## Ba1 F10 Zr2 (C2/c), tantalum atom occupying a zirconium lattice site
r2SCAN with HSE06 band edges results
no-phonon line energy for hole trapping by the defect in charge state 0: 6.39 eV
Franck–Condon shift for hole capture at charge 0: 1.52 eV
mean phonon energy ħω for hole capture at q = 0: 66 meV
lower-bound estimate of the Huang–Rhys parameter S for hole trapping in charge state 0: 23.0
classical activation barrier to radiationless hole capture at a centre of charge 0: 3.91 eV
peak emission energy Eem for hole capture at charge 0 (if radiative): 4.87 eV

## Cs1 Se3 Tb1 Zn1 (Cmcm), vacant terbium site
r2SCAN+rVV10 with HSE06 band edges results
remark: further charges may be stable
ZPL energy for electron capture by the -2 charge state: 1.35 eV
Franck-Condon shift dFC for capture of an electron by a center of charge -2: 0.46 eV
average phonon energy for electron capture in charge state -2: 18 meV
Huang–Rhys factor (lower bound) for electron capture in the -2 charge state: 26.0
classical activation energy for non-radiative electron capture by a centre of charge -2: 0.43 eV
PL peak position for radiative electron capture by the -2 charge state: 0.89 eV